* AlGa3P4 (P-43m): rSCAN unit cell volume 164.2 Å³, number of formula units Z 1, volume per atom 20.53 Å³
* O1 Ra4 S3 (C2/m): r2SCAN+D4 volume of the unit cell (16 atoms) 508.5 Å³
* silver nitrate (R3m): HSE unit cell volume (hexagonal axes) 198.9 Å³, number of formula units Z 3, volume per atom 13.26 Å³
* Mg1 Ru1 Sn1 (Pmmm): HSE volume of the conventional unit cell 60.50 Å³, number of atoms in the cell 3
* silicon-III: GFN1-xTB (tight binding) cell volume 323.0 Å³, number of atoms in the cell 16
* As1 Ga1 In2 P2 (I-4m2): GGA-PBEsol unit cell volume (12 atoms) 292.7 Å³
* I6 In1 Na1 Sr2 (R3): r2SCAN+rVV10 unit-cell volume (hexagonal axes, Z = 3) 1315 Å³
* Mo1 O8 V2 (Cm): r²SCAN volume of the conventional unit cell (22 atoms) 291.9 Å³
* Co6Ga4Sn3Ge (C2): GGA-PBEsol (remark: doubtful: it relaxed to a cell whose proportions differ from the given one's by over 8%) conventional cell volume 398.5 Å³, number of formula units Z 2
* Ir1 Li3 O4 (C2/m): r²SCAN unit cell volume 144.2 Å³, number of atoms in the cell 16
* MgZnS2 (I-42d): r2SCAN+rVV10 unit cell volume 334.4 Å³, number of formula units Z 4
* Ge1 Ir1 Mg1 Ru1 (F-43m): r²SCAN cell volume 222.0 Å³, number of atoms in the cell 16, volume per atom 13.87 Å³
* Cr2 U1 (Imma): DFT-LDA cell volume V 168.0 Å³, number of atoms in the cell 12, volume per atom 14.00 Å³
* Zr3Co3GeSi2 (P-62m): r²SCAN unit-cell volume 136.7 Å³, number of formula units Z 1, volume per atom 15.19 Å³
* Cu2ZnGeTe4 (I-42m): HSE unit cell volume 440.1 Å³, number of atoms in the cell 16, volume per atom 27.51 Å³
* Cu1 O2 Pd1 (Pmmm): r2SCAN+U unit cell volume 46.80 Å³, number of atoms in the cell 4, volume per atom 11.70 Å³